Q: What does r2SCAN meta-GGA give for the Ac-Au-Ga compound AcAuGa6 (P4/mmm, No. 123)?
A: The reflectivity (450 nm) is 61 %, the reflectivity (550 nm) is 59 %, the reflectivity (633 nm) is 58 % and the reflectivity (650 nm) is 57 %.

Q: What does r2SCAN meta-GGA give for Ca2PdPt2 (C2/c)?
A: The reflectivity (450 nm) is 44 %, the reflectivity (550 nm) is 50 %, the reflectivity (633 nm) is 51 % and the reflectivity (650 nm) is 51 %.

Q: What does r2SCAN meta-GGA give for the nickel zinc antimonide Ni3Zn2Sb (P-3m1, No. 164)?
A: The reflectivity (450 nm) is 38 %, the reflectivity (550 nm) is 50 %, the reflectivity (633 nm) is 48 % and the reflectivity (650 nm) is 47 %.

Q: What does r2SCAN meta-GGA give for SrAg4Au (F-43m)?
A: The reflectivity (450 nm) is 57 %, the reflectivity (550 nm) is 64 %, the reflectivity (633 nm) is 69 % and the reflectivity (650 nm) is 69 %.